DFT results

| crystal | symmetry | system | theory | remark | result |
|---|---|---|---|---|---|
| Au2InTe3 | Cc | - | r2SCAN+rVV10 | - | Bader volume averaged over Au sites 28.8 Å³; Bader volume averaged over In sites 25.1 Å³; Bader volume averaged over Te sites 35.4 Å³ |
| NbBaSbO6 | P-31c | at 300 kelvin | r2SCAN meta-GGA | - | lattice thermal conductivity κ_L in the a direction 4.5 W/m·K; κ_L,b 4.5 W/m·K; lattice part of the thermal conductivity along c 2.5 W/m·K |
| ZrP2Se7 | Fddd | - | HSE06 hybrid DFT | - | calculated smallest direct gap 1.89 eV; calculated energy gap including spin-orbit interaction 1.72 eV |
| orthorhombic GeSe(100) on top of trigonal Pr2O3(01-11) | - | - | r2SCAN+rVV10 with HSE06 band edges | 4f levels left out | valence-band offset (film minus the substrate) 2.30 eV; conduction-band offset (film minus the substrate) -1.56 eV |